{"compound": "Rb₃VO₂S₂", "space_group": "Fmm2", "method": "r2SCAN+rVV10", "net moment [μB/formula unit]": 0.00}
{"compound": "LaMnO3", "space_group": "C2/c", "method": "r2SCAN+U+rVV10", "total magnetic moment [μB per formula unit]": 4.0}